PET-OMat-S (machine-learned potential) predicts that Ag2PdBr4 (P4/mmm) has a unit cell volume of 190.3 Å³ and a number of atoms in the cell of 7. r²SCAN predicts that orthorhombic Rh₅Si₃ (Pbam) has a unit cell volume of 211.4 Å³ and a number of formula units Z of 2. r²SCAN+rVV10 gives orthorhombic Sr₄N₂Cl₅ (Immm) a unit cell volume (22 atoms) of 535.5 Å³ and a volume per atom of 24.34 Å³. GGA-PBEsol gives TiMnPd6 (P4/mmm) a unit cell volume of 115.0 Å³ and a number of atoms in the cell of 8. HSE06 gives rhombohedral Rb₃TiCl₆ (R3̄) a unit cell volume (hexagonal axes, 30 atoms) of 985.5 Å³ and a volume per atom of 32.85 Å³. PET-MAD-S 1.6 (machine-learned potential) predicts that tetragonal Si₂GeC (P4̄m2) has a unit cell volume (4 atoms) of 59.85 Å³. PET-MAD-S 1.6 (machine-learned potential) gives monoclinic Zr₂TiN₂ (C2/m) a unit cell volume of 270.8 Å³ and a number of atoms in the cell of 20. GGA-PBEsol gives trigonal Ni₈AuCuSn₂ (P3m1) a unit cell volume (12 atoms) of 149.3 Å³ and a volume per atom of 12.44 Å³. r²SCAN+rVV10 gives monoclinic C₁₅H₁₈O₇ (P2₁) a unit cell volume (80 atoms) of 710.4 Å³. GGA-PBEsol gives cubic Li₆PO₅I (F4̄3m) a unit cell volume of 590.4 Å³ and a number of formula units Z of 4. r²SCAN predicts that orthorhombic CuPt (Pmma) has a unit cell volume of 53.83 Å³ and a number of formula units Z of 2. r²SCAN+rVV10 gives trigonal TlBi (P3̄m1) a unit cell volume (Z = 6) of 401.4 Å³ and a volume per atom of 33.45 Å³. PET-OMAD-S (machine-learned potential) gives monoclinic LiSeAsS (Pm) a unit cell volume (Z = 1) of 78.50 Å³. GGA-PBE gives tetragonal CdHgSe₂ (P4̄m2) a unit cell volume of 121.9 Å³, a number of formula units Z of 1 and a volume per atom of 30.48 Å³. GFN1-xTB (tight binding) gives tetragonal In₃Ga₂N₄As (I4̄m2) a unit cell volume (20 atoms) of 337.5 Å³. WC predicts that trigonal NbMo₇N₈ (P3m1) has a unit cell volume (16 atoms) of 160.8 Å³. PBEsol+D3(BJ) gives ZnSiPBi (Cc) a unit cell volume of 365.2 Å³, a number of formula units Z of 4 and a volume per atom of 22.83 Å³. r²SCAN gives tetragonal indium(III) nitride (InN) (P4₂/mnm) a unit cell volume (Z = 4) of 130.8 Å³. r²SCAN predicts that Mn5B3 (I4/mcm) has a unit cell volume (32 atoms) of 291.5 Å³. SevenNet-0 (machine-learned potential) gives tetragonal Mo₂Co₃Ni₃ (P4mm) a unit cell volume of 94.35 Å³, a number of formula units Z of 1 and a volume per atom of 11.79 Å³. r²SCAN+rVV10 predicts that monoclinic Tl₂HfSeS₂ (P2₁/m) has a unit cell volume of 310.9 Å³ and a number of atoms in the cell of 12. PET-MAD-S 1.6 (machine-learned potential) gives delta-U₂Ti a unit cell volume (Z = 1) of 55.59 Å³. r²SCAN gives tetragonal MgBeSn₂As₄ (I4̄) a unit cell volume of 397.2 Å³ and a number of formula units Z of 2. r²SCAN predicts that cubic francium astatide (FrAt) (Pm3̄m) has a unit cell volume (Z = 1) of 110.2 Å³ and a volume per atom of 55.12 Å³.